Within r2SCAN+U, alpha-quartz-type FePO4 in P3121 (at 300 K) is found to have an upper cut-off frequency enclosing 50% of the integrated spectral thermal conductivity κ(ω) of 47 cm⁻¹. A fluorine vacancy defect (v_F) in C20H4F10O6 in No. 14 (4e site (0.1, 0.03, 0.67)) was studied in r2SCAN+rVV10 with HSE06 band edges, where its zero-phonon line for hole capture in charge state -1 equals 3.25 eV, its Franck-Condon shift dFC for capture of a hole by a center of charge -1 equals 0.45 eV, its mean phonon energy ħω for hole capture at q = -1 equals 95 meV, its ΔEb (classical, nonradiative hole capture, q = -1) equals 4.37 eV, its luminescence band maximum for radiative capture of a hole by the defect with charge -1 equals 2.80 eV and its emission linewidth at 300 K for hole capture by the -1 charge state equals 0.50 eV.